DFT results

Formula	Space group	Theory	Result
CuMnF4	No. 14	r²SCAN	conventional cell volume 146.2 Å³; number of formula units Z 2
NaBaHfBiO6	No. 129	PBE	conventional cell volume (20 atoms) 293.4 Å³
monoclinic Cu2GeS3	-	r²SCAN	conventional cell volume (24 atoms) 438.6 Å³; volume per atom 18.27 Å³
CoRu	Pmma	r²SCAN	conventional cell volume (Z = 2) 48.52 Å³
LaCuAl3	No. 107	r²SCAN	conventional cell volume 195.9 Å³; number of formula units Z 2
K8Pb3SnCl16	C2/m	r2SCAN+rVV10	conventional cell volume (56 atoms) 1701 Å³
GaHfAs2F	No. 187	r2SCAN+rVV10	conventional cell volume 101.2 Å³; number of atoms in the cell 5
rutile HfO2	P42/mnm	PBEsol	conventional cell volume (6 atoms) 75.32 Å³